DFT results

## rock-salt columbium carbide, dilute Fe impurity
DFT (r2SCAN) results
solution energy of Fe on the Nb site: 1.71 eV
solution energy of Fe on the Nb site at saturation: 1.71 eV
relaxation volume of Fe on the Nb site: -2.0 Å^3
Fe_Nb–vacancy binding energy: 0.30 eV